Computed values

crystal	space group	functional	result
rhombohedral TiMoC	R3m, No. 160	DFT-r2SCAN	volume of the unit cell (hexagonal axes) 114.2 Å³; number of atoms in the cell 9; volume per atom 12.69 Å³
cubic BaCoP	P2_13, No. 198	DFT-r2SCAN	volume of the unit cell 247.9 Å³; number of atoms in the cell 12
tetragonal Sr2ZrTiO6	I4/m, No. 87	DFT-PBE	volume of the unit cell 263.3 Å³; number of formula units Z 2
spinel CdAl2S4	-	DFT-PBEsol	volume of the unit cell (Z = 8) 1077 Å³